Calculated properties

r2SCAN+rVV10 gives amorphous Sn0.8Zr0.14Zn0.06Ox (remark: a learned potential made the glass) a vibrational entropy at 300 K of 2.35 k_B per atom and a zero-point vibrational energy (ZPVE) of 68.5 meV/atom.